[HSE06] Cu2MgSiSeS3 (Pmn2_1): magnetic moment = 0.00 μB/formula unit
[r2SCAN+rVV10] Bi3AsTe2 (C2/c): net magnetisation = 0.00 μB per formula unit
[r2SCAN+rVV10] Ga3AsS3 (P222_1): net moment per formula unit = 0.00 μB
[r2SCAN] KLuSe2 (Fd-3m): magnetic moment per formula unit = 0.00 μB
[r2SCAN+rVV10] Si2CO6 (P4_2/mnm): magnetic moment = 0.00 μB/formula unit
[r2SCAN+rVV10] HfBCl (P-3m1): magnetic moment per formula unit = 0.00 μB
[r2SCAN+U] Co3Mn2O8 (Imm2): magnetic moment = 3.00 μB per formula unit
[r2SCAN] CaHf5Pd (Pmma): net magnetisation = 0.00 μB per formula unit
[PBE] Rb2NiO2 (I4/mmm) (remark: other calculations of this phase find no net moment): total spin moment = 2.0 μB/formula unit
[r2SCAN+rVV10] SrIBr (P-62m): net moment per formula unit = 0.00 μB
[r2SCAN] Mo11N16 (R-3m) (remark: the magnetic order is undecided): net magnetisation = 0.00 μB per formula unit
[PBE] Sr2CrN3 (P-1): net moment = 0.00 μB/formula unit
[optB86b-vdW] GeSb3Se6 (R3): total spin moment per formula unit = 0.00 μB
[mTASK] Mg3Mn2HgSe6 (P3m1) (remark: not the ground state): magnetic moment = 10.00 μB per formula unit
[r2SCAN+rVV10] Ba4Bi2O (I4mm): net moment per formula unit = 0.00 μB
[r2SCAN] SrPbW2O8 (I-4): magnetic moment = 0.00 μB per formula unit
[r2SCAN+U] SrV10O15 (Cmce) (remark: the magnetic order is undecided): total magnetic moment = 0.00 μB per formula unit
[r2SCAN] Ni20Zn3B6 (Fm-3m): total magnetic moment = 0.00 μB per formula unit
[r2SCAN] Sr2LaAlO5 (Ima2): magnetic moment = 0.00 μB per formula unit
[r2SCAN] Ni3MnTe4 (P-3m1): magnetic moment = 3.24 μB/formula unit
[r2SCAN+rVV10] GaNbO4 (C2/m): magnetic moment = 0.00 μB per formula unit
[r2SCAN] Be4ThN4 (Cmmm): net moment per formula unit = 0.00 μB
[r2SCAN] GdPd4In (F-43m) (remark: another spin order may be lower): total magnetic moment = 7.10 μB/formula unit
[r2SCAN] Ba8RhIn2 (C2/m): total spin moment per formula unit = 2.26 μB